Simulation summary

[r²SCAN+SOC] calcium hydride iodide (CaHI) (space group P4/nmm), electrons as charge carriers: thermoelectric power at 600 K and a carrier density of 1e+18 cm⁻³ = -570 μV/K, thermoelectric power at 600 K and a carrier density of 1e+19 cm⁻³ = -373 μV/K, thermoelectric power at 600 K and a carrier density of 1e+20 cm⁻³ = -190 μV/K, thermoelectric power at 600 K and a carrier density of 1e+21 cm⁻³ = -83 μV/K